First-principles data

- ZnIn2GeN4 [I-42m], carriers: electrons: PBEsol, with the gap widened to HSE06's electronic permittivity with the gap widened to HSE06's 6.5, static permittivity with the gap widened to HSE06's 12.2
- chalcopyrite-type N₂NaP: PBEsol, with the gap widened to HSE06's electronic permittivity with the gap widened to HSE06's 3.6, static permittivity with the gap widened to HSE06's 9.1
- AlInTe₃ [Cc]: PBEsol, with the gap widened to HSE06's electronic permittivity with the gap widened to HSE06's 7.8, static permittivity with the gap widened to HSE06's 11.3